DFT results

r2SCAN meta-GGA gives NaCaVO4 (Cmcm) a vibrational entropy (50 K) of 11.2 J/(mol K), a vibrational entropy (100 K) of 41.3 J/(mol K), a vibrational entropy (200 K) of 102.2 J/(mol K), a vibrational entropy (298 K) of 151.2 J/(mol K), a vibrational entropy (600 K) of 255.5 J/(mol K) and a vibrational entropy (1000 K) of 340.2 J/(mol K). PBEsol+DMFT gives the (110) surface of IrCoGe2 (P4/mmm) (4.1 Å film) an electronic heat capacity coefficient γ of 22.808 mJ/(mol K²). r2SCAN meta-GGA predicts that TmAsS (Pnma) has an energy above hull of 0.0 meV/atom, a states at Fermi level of 0.009 per eV per atom, an unenhanced Sommerfeld coefficient of 0.06 mJ/(mol K²) and a density of 7.67 g/cm³. r2SCAN, harmonic, at constant volume gives NaNb3O8 (Ibam) a harmonic heat capacity at 298 K by r2SCAN of 224 J/(mol K). r2SCAN meta-GGA gives Ir6Sn5B2 (P-62m) a heat capacity at constant pressure at 300 K of 302 J/(mol K), a specific heat at 300 K of 0.170 J/(g K) and an electrons part of heat capacity of 1 J/(mol K). r2SCAN meta-GGA gives BaZnGaGe2 (I-4m2) an energy above hull of 65 meV/atom, a cohesive energy of 3.22 eV/atom, a states at Fermi level of 0.20 per eV per atom, an unenhanced Sommerfeld coefficient of 2.35 mJ/(mol K²) and a density of 6.19 g/cm³. r2SCAN meta-GGA gives ordered CaIn0.5Al0.5 (P4/mmm) an energy above hull of 72 meV/atom, a cohesive energy of 2.93 eV/atom, a states at Fermi level of 0.47 per eV per atom, an unenhanced Sommerfeld coefficient of 2.20 mJ/(mol K²) and a density of 3.42 g/cm³. r2SCAN meta-GGA predicts that CaFe5Si3 (Cmcm) has an energy above hull of 68 meV/atom, a cohesive energy of 4.62 eV/atom, a states at Fermi level of 0.49 per eV per atom, an unenhanced Sommerfeld coefficient of 10.44 mJ/(mol K²) and a density of 5.12 g/cm³.